Computed values

formula & symmetry & theory & energy below which phonons contribute half of the electrical resistivity at 77 K [meV] \\
\hline
Ti8ON4 & P-4m2 & DFT-r2SCAN & 16 \\
Ir2Hf2La & I4/mmm & PBEsol + SOC & 8.5 \\
NiBiSe & P213 & PBEsol + SOC & 11 \\